| Compound | Space group | System | Functional | Result |
|---|---|---|---|---|
| Rh2CoAl4 | P4/mmm | neutral Al-on-Co antisite, 28-atom cell | AM05 | D(E) averaged from about 0.4 eV below to about 0.4 eV above EF 0.415 states/eV per atom; spin polarization near EF 3.54 %; net spin magnetisation per cell 0.904 Bohr magnetons; highest spin moment of any atom 0.410 Bohr magnetons |
| Ti2Pt6CuAg3 | Cm, monoclinic | - | rVV10 | D(E) averaged from about 0.4 eV below to about 0.4 eV above EF 0.451 states/eV per atom |